Task: estimate the r2SCAN result for BaCu5Si2 in Immm.
Answer: wavelength (dip in reflectance) 510 nm and reflectance (dip in reflectance) 38 %

Q: What does r2SCAN give for ZrTa2Ir2Ga2 in R-3m?
A: The wavelength (dip in reflectance) is 690 nm and the reflectance (dip in reflectance) is 42 %.

Task: estimate the r2SCAN result for Zn7In6 in R-3m.
Answer: wavelength (dip in reflectance) 740 nm and reflectance (dip in reflectance) 80 %

Q: What does r2SCAN give for Zr2MoGa in P4/mmm?
A: The wavelength (dip in reflectance) is 500 nm and the reflectance (dip in reflectance) is 51 %.